When Au$_{4}$Hf in I4/m, tetragonal (+0.5% uniaxial deformation along [001]) is calculated with PET-OMat-S (machine-learned potential), the frequency of the lowest Γ-point optical mode (negative values denote imaginary frequencies) is 68.55 cm^-1.
We ran PET-OMAD-S (machine-learned potential) on ZrCs$_{2}$Cl$_{6}$ in P$\bar{3}$m1, trigonal (+0.5% uniaxial deformation along [1$\bar{1}$00]) and found that its frequency of the lowest Γ-point optical mode (negative values denote imaginary frequencies) is 41.69 cm^-1.